Calculated properties

## Ag2AuCu5 [Cmmm]
PET-MAD-S 1.6 (machine-learned potential) results
mixing enthalpy with respect to Cmmm Au3Cu5 and Cmmm Ag3Cu5: 2.156 meV/atom